Calculated properties

Task: estimate the DFT (PBEsol) result for CsCl-type ZrRu.
Answer: highest zone-centre vibration of the computed cell 217.0 cm⁻¹, Poisson's ratio (Hill average) 0.312, longitudinal speed of sound in a polycrystal 5.758 km/s, transverse speed of sound in a polycrystal 3.011 km/s and elastic Debye temperature 390.9 K

Task: estimate the DFT (r2SCAN) result for CaAuAs [Cmcm, orthorhombic].
Answer: highest zone-centre vibration of the computed cell 220.8 cm⁻¹

Task: estimate the DFT (r2SCAN) result for ZnCd₃S₄ [P-43m, cubic].
Answer: highest zone-centre vibration of the computed cell 299.1 cm⁻¹ and energy of mixing from ZnS and CdS in the F-43m structure 11.22 meV/atom

Q: What does DFT (PBEsol) give for In₅GaP₄As₂ [P1, triclinic]?
A: The highest zone-centre vibration of the computed cell is 329.7 cm⁻¹, the energy of mixing from Ga3P2As and In3P2As in the C222 structure is 8.722 meV/atom and the hole mass (harmonic mean over directions) is 0.075 m_e.

Q: What does HSE06+D3 give for MgAsSe₃ [R-3, rhombohedral]?
A: The highest zone-centre vibration of the computed cell is 321.6 cm⁻¹.

Q: What does DFT (r2SCAN) give for CuAu-ordered AlGaN₂ [P-4m2, tetragonal]?
A: The highest zone-centre vibration of the computed cell is 721.3 cm⁻¹ and the energy of mixing from AlN and GaN in the F-43m structure is 0.868 meV/atom.

Task: estimate the HISS result for Mn₃ZnO₄ [P-43m, cubic] (remark: not the ground state).
Answer: highest zone-centre vibration of the computed cell 545.2 cm⁻¹, largest spin moment on one atom 4.318 μB and energy of mixing from ZnO and MnO in the F-43m structure -4.917 meV/atom